r2SCAN, harmonic gives AlSc4N3 (P63/mmc) an upper limit of the r2SCAN phonon spectrum of 606 cm-1, a DFT (r2SCAN) frequency of the lowest-lying period-doubling lattice mode (imaginary taken as negative) of 34 cm-1, an ω_upper/ω_lower of the lowest phonon gap (r2SCAN, 1 if none) of 1 and a harmonic vibrational heat capacity per unit volume at 298 K calculated with r2SCAN of 2.381 MJ/(m³·K).
r2SCAN, harmonic gives Ba2ScSbO6 (Fm-3m) an upper limit of the r2SCAN phonon spectrum of 748 cm-1, a DFT (r2SCAN) frequency of the lowest-lying period-doubling lattice mode (imaginary taken as negative) of 96 cm-1, an ω_upper/ω_lower of the lowest phonon gap (r2SCAN, 1 if none) of 1.07 and an octahedral tilt mode frequency (r2SCAN, negative if imaginary) of 127.7 cm-1.